First-principles data

With DFT-r2SCAN, we obtain for Y2Pt5Cu5 in Pmmm a NN Cu–Cu separation of 2.44 Å, a dNN(Pt–Cu) of 2.53 Å and a dNN(Y–Cu) of 2.94 Å.

Calculations on Fe5GaGe2 in I4/mmm with DFT-r2SCAN yield a NN Fe–Fe separation of 2.62 Å, a dNN(Fe–Ge) of 2.62 Å and a dNN(Ga–Ge) of 2.62 Å.